DFT results

r²SCAN gives GdPa2O6 (Immm) a conventional cell volume (18 atoms) of 240.3 Å³.
GGA-PBE gives GeSSe (Imma, #74) a conventional cell volume (Z = 8) of 525.4 Å³ and a volume per atom of 21.89 Å³.
r2SCAN+rVV10 predicts that TlRb2Sb (Fm-3m, #225) has a conventional cell volume (16 atoms) of 615.0 Å³.
r²SCAN gives Ta2O3F3 (Pmna) a conventional cell volume of 248.3 Å³, a number of formula units Z of 2 and a volume per atom of 15.52 Å³.
rVV10 gives Mg3Cu2ZnSi2 (P3m1) a conventional cell volume of 134.4 Å³ and a number of formula units Z of 1.
GGA-PBEsol predicts that Tl2GeS (I-42d, #122) has a conventional cell volume (Z = 4) of 477.0 Å³.
Stillinger-Weber (force field) predicts that ordered Hg0.4Zn0.6Se0.8Te0.2 (R3m, #160) has a conventional cell volume (hexagonal axes, 30 atoms) of 778.3 Å³.
CAM-B3LYP gives Pb2Sn2SeTe3 (Cmmm) a conventional cell volume of 535.0 Å³ and a number of atoms in the cell of 16.
GGA-PBE predicts that Ba2ZrTiSe6 (Pmm2) has a conventional cell volume of 280.7 Å³ and a number of formula units Z of 1.
r2SCAN+rVV10 gives Zr2TiSe6 (P-31m) a conventional cell volume of 220.9 Å³ and a number of formula units Z of 1.
PBEsol+D3 gives ordered InP0.5As0.25Sb0.25 (P3m1, #156) a conventional cell volume of 220.8 Å³, a number of atoms in the cell of 8 and a volume per atom of 27.60 Å³.
r2SCAN+rVV10 predicts that RuNbHfN3 (P312, #149) has a conventional cell volume of 129.3 Å³ and a number of formula units Z of 2.
r²SCAN predicts that ZnNi2PdY4 (R-3m, #166) has a conventional cell volume (hexagonal axes, 24 atoms) of 494.0 Å³ and a volume per atom of 20.58 Å³.
mBEEF gives Zr8Co2NiPd (P422) a conventional cell volume (12 atoms) of 221.0 Å³.
GGA-PBEsol predicts that BaSr2Ti3O9 (Cmmm) has a conventional cell volume (Z = 2) of 363.3 Å³ and a volume per atom of 12.11 Å³.
r²SCAN predicts that Pd18P23S13 (P1, #1) has a conventional cell volume of 980.1 Å³ and a number of atoms in the cell of 54.